DFT results

[r²SCAN] Mg2Cd3Se2S3 (Cm): cell volume V = 511.9 Å³, number of atoms in the cell = 20
[SCAN] rock-salt LiH: cell volume V (8 atoms) = 64.48 Å³
[GFN1-xTB (tight binding)] NbW3S3Se5 (Pm): volume of the conventional unit cell (Z = 1) = 213.6 Å³
[r2SCAN0] Ba₃V₆O₁₇(O₂) (P1): unit-cell volume = 846.7 Å³, number of atoms in the cell = 56, volume per atom = 15.12 Å³
[r2SCAN+rVV10] Cu₂HgGeSeS₃ (Cm): cell volume = 326.2 Å³, number of atoms in the cell = 16
[r²SCAN] hcp Hf (P63/mmc): unit-cell volume = 44.42 Å³, number of atoms in the cell = 2
[r²SCAN] CuAlMo₂S₈ (P2): unit cell volume (12 atoms) = 211.4 Å³
[r2SCAN+U] Cs₄Fe₂O₅ (C2/c): unit cell volume = 995.3 Å³, number of atoms in the cell = 44, volume per atom = 22.62 Å³
[Stillinger-Weber (force field)] Cd6Te5Se (P31m): unit-cell volume (Z = 1) = 394.2 Å³, volume per atom = 32.85 Å³
[HISS] ordered Rb₀.₅Li₀.₅HI₂ (I222): unit cell volume = 557.6 Å³, number of atoms in the cell = 16
[HSE06+D3] TiCoSn (F4̄3m): unit cell volume (Z = 4) = 201.5 Å³
[AM05] layered LiVO₂ (R3̄m): cell volume V (hexagonal axes) = 98.64 Å³, number of formula units Z = 3
[PET-OMat-S (machine-learned potential)] Pd3Pt2Ni3 (R3m): cell volume V (hexagonal axes) = 333.2 Å³, number of formula units Z = 3, volume per atom = 13.88 Å³
[PET-OMAD-S (machine-learned potential)] ordered Hf₀.₅Zr₀.₅VSiGe (Pmm2): cell volume V = 254.9 Å³, number of atoms in the cell = 16
[GGA-PBEsol] Cs2LiCrBr6 (P-3m1): unit-cell volume (10 atoms) = 304.6 Å³, volume per atom = 30.46 Å³
[r2SCAN+rVV10] ordered Na₀.₅Li₀.₅AsS₂ (P1): cell volume = 169.4 Å³, number of atoms in the cell = 8
[GGA-PBEsol] HgCuSTe (R3m): volume of the unit cell (hexagonal axes) = 578.5 Å³, number of atoms in the cell = 24
[PET-OMat-S+D3(BJ) (machine-learned potential)] Sn2Hf2S7Se (P3m1): cell volume V (12 atoms) = 270.4 Å³
[HSE] K₂Li₂HfSe₄ (C2/m): conventional cell volume (18 atoms) = 438.4 Å³, volume per atom = 24.35 Å³
[r²SCAN] MgCu₂O₃ (Pmmn): conventional cell volume (Z = 2) = 119.0 Å³, volume per atom = 9.913 Å³
[MACE-MPA-0+D3(BJ) (machine-learned potential)] Ba2SrTi3O9 (Cm): unit cell volume (30 atoms) = 382.5 Å³
[r²SCAN] Hg₂Mn₂SeTe₃ (P3m1): unit cell volume = 259.4 Å³, number of formula units Z = 1
[PW91] LuTaO₄ (P2₁): unit-cell volume (Z = 2) = 142.6 Å³
[PET-OMAD-S (machine-learned potential)] Ti2CdSi (I4/mmm): conventional cell volume (Z = 8) = 508.0 Å³, volume per atom = 15.88 Å³